Simulation summary

When Cu2MgSiTe4 (001) (I-42m) (a half layer of Cu termination above 2 Te, from the bulk band edges) is calculated with HSE06, the surface electron affinity is 3.5 eV.

When BaH2TeO2F4 (010) (Pmn21) (2 O termination above 2 H, from the bulk band edges) is calculated with HSE06, the surface electron affinity is 1.4 eV.

We ran r²SCAN on the (001) surface of Ca2CrN3 (P-1) (ending in N over Ca, from the bulk band edges) and found that its surface electron affinity is 3.0 eV.

We ran r2SCAN+rVV10 on the (110) facet of Cu(BF4)2 (copper fluoroborate) (C2/m) (F termination above F and B, from the bulk band edges) and found that its surface electron affinity is 7.4 eV.

We ran PBEsol+D3 on a sheet of InSbO3 (R-3) (1 layer) and found that its surface electron affinity is 2.1 eV.

We ran HSE06 on the (100) facet of Zn3(BO3)2 (zinc orthoborate) (P-1) (a half layer of Zn2O4 termination above Zn, from the bulk band edges) and found that its surface electron affinity is 3.4 eV.

We ran HSE06 on ordered PbS0.25Se0.5Te0.25 (11-20) (R3m) (film thickness 4.3 Å) and found that its surface electron affinity is 3.1 eV.

We ran r2SCAN+rVV10 on CsGdS2 (10-14) (R-3m) (S termination above CsGd, from the bulk band edges) and found that its surface electron affinity is 2.2 eV.

When Ca5Te3O14 (110) (Cmce) (Ca termination above a half layer of Ca2O2 and O, from the bulk band edges) is calculated with HSE06, the surface electron affinity is 2.7 eV.

We ran PBEsol on ordered Ga0.6Al0.4As0.4Sb0.6 (100) (I-4m2) (film thickness 8.4 Å) (remark: doubtful: the cells may differ in a second way, such as a distortion that only some of them made, so their differences needn't come from the stated change) and found that its surface electron affinity is 4.1 eV.

When Ag2ZnZr2F14 (100) (C2/m) (AgF3 termination above Zr, from the bulk band edges) is calculated with r²SCAN, the surface electron affinity is 7.3 eV.

We ran r²SCAN on BiScTeO6 (10-10) (P-31c) (Sc (out of ScTe) termination above 2 O, 2 O, Te (out of ScTe) and 2 O, from the bulk band edges) and found that its surface electron affinity is 3.0 eV.

We ran HSE06 on Au3SnP7 (010) (P21/m) (Au termination above 2 P, from the bulk band edges) and found that its surface electron affinity is 5.1 eV.

We ran HSE06 on Tl2Sn2S3 (100) (C2/c) (S termination above TlSn, from the bulk band edges) and found that its surface electron affinity is 3.8 eV.

We ran HISS on ordered Cd0.5Hg0.5Te (110) (I-42d) (film thickness 11.5 Å) and found that its surface electron affinity is 4.0 eV.

We ran HSE06 on Ba4TiAs4 (100) (P-43n) (2 Ba termination above 2 As (out of Ba4As2) and Ti, from the bulk band edges) and found that its surface electron affinity is 1.1 eV.

We ran r²SCAN on Ag3AuSe2 (10-10) (R32) (film thickness 6.3 Å) and found that its surface electron affinity is 4.3 eV.

When Sc2Zr2O7 (111) (C2/m) (O termination above O and Sc, from the bulk band edges) is calculated with r²SCAN, the surface electron affinity is 1.9 eV.

When ordered Mg0.25Hg0.75S0.75Se0.25 (11-20) (R3m) (film thickness 8.3 Å) is calculated with r²SCAN, the surface electron affinity is 4.5 eV.

When orthorhombic zinc germanium nitride (010) (Pna21) (film thickness 9.6 Å) is calculated with PBEsol, the surface electron affinity is 4.5 eV.

We ran r²SCAN on ordered Ga0.5Al0.5N (10-10) (P3m1) (AlN termination above GaN, from the bulk band edges) and found that its surface electron affinity is 2.6 eV.

When Sc2V2O7 (001) (P-1) (ScO termination above O, from the bulk band edges) is calculated with r2SCAN+U, the surface electron affinity is 4.0 eV.

We ran HSE06 on ordered GaAs0.75P0.25 (210) (P-43m) (a half layer of As termination above 2 Ga, from the bulk band edges) and found that its surface electron affinity is 3.5 eV.

When Pb2(HF2)(PF6)F2 (101) (P-1) (Pb termination above F, from the bulk band edges) is calculated with HSE06, the surface electron affinity is 1.1 eV.